r2SCAN meta-GGA predicts that a (110) slab of TaCo4Al5 (space group P4/mmm) (4.0 Å film) has an avg. NN distance r_NN of 2.449 angstrom, a z_max − z_min of the slab's atomic positions of 2.059 angstrom and a minimum interatomic distance of 2.413 angstrom.